Computed values

Task: estimate the GGA-PBEsol result for MgPtZnIn (F-43m).
Answer: unit cell volume (Z = 4) 270.6 Å³

Task: estimate the GGA-PBEsol result for MgZn$_{6}$S$_{6}$Se (R3m, #160).
Answer: unit cell volume (hexagonal axes) 845.1 Å³ and number of formula units Z 3

Task: estimate the r2SCAN+SOC result for WC (tungsten carbide) (Fm$\bar{3}$m, #225).
Answer: unit cell volume (8 atoms) 83.13 Å³

Task: estimate the r²SCAN result for Tl$_{3}$AgMn$_{2}$Se$_{6}$ (C2/m, #12).
Answer: unit cell volume 575.3 Å³, number of atoms in the cell 24 and volume per atom 23.97 Å³

Q: What does r2SCAN+rVV10 give for Tl$_{3}$PbIn$_{3}$Br$_{8}$ (R$\bar{3}$m, #166)?
A: The unit cell volume (hexagonal axes) is 1696 Å³ and the number of atoms in the cell is 45.

Task: estimate the r²SCAN result for ZrBr$_{2}$ (zirconium dibromide) (R$\bar{3}$, #148).
Answer: unit cell volume (hexagonal axes) 1527 Å³ and number of formula units Z 18

Q: What does revPBE give for rhombohedral bismuth telluride (R$\bar{3}$m, #166) (remark: it relaxed far from the starting structure)?
A: The unit cell volume (hexagonal axes) is 739.5 Å³, the number of atoms in the cell is 15 and the volume per atom is 49.30 Å³.

Task: estimate the r2SCAN+rVV10 result for PbLa2S4 (P-4).
Answer: unit cell volume 675.1 Å³, number of formula units Z 4 and volume per atom 24.11 Å³

Task: estimate the GGA-PBEsol result for beta-lithium phosphate (Pmn2$_{1}$, #31).
Answer: unit cell volume 153.7 Å³ and number of atoms in the cell 16

Task: estimate the GGA-PBEsol result for ordered Hf$_{0.5}$Zr$_{0.5}$Se$_{2}$ (Cmmm, #65).
Answer: unit cell volume (12 atoms) 307.1 Å³

Task: estimate the r2SCAN+rVV10 result for Li$_{2}$La$_{2}$Ge$_{2}$I$_{3}$ (P$\bar{3}$m1, #164).
Answer: unit cell volume (9 atoms) 253.4 Å³

Task: estimate the r²SCAN result for CsCl-type CuBe.
Answer: unit cell volume 19.10 Å³ and number of atoms in the cell 2

Task: estimate the r²SCAN result for Ru15CuB24 (P3m1).
Answer: unit cell volume (40 atoms) 373.6 Å³

Q: What does r²SCAN give for TaNi$_{2}$ (I4/mmm, #139)?
A: The unit cell volume (Z = 2) is 77.61 Å³.

Q: What does r2SCAN+rVV10 give for CoPd4Sb2 (P63cm)?
A: The unit cell volume is 689.6 Å³, the number of formula units Z is 6 and the volume per atom is 16.42 Å³.

Task: estimate the GGA-PBEsol result for Sr$_{2}$TiSnO$_{6}$ (P4/mmm, #123).
Answer: unit cell volume (Z = 1) 126.1 Å³ and volume per atom 12.61 Å³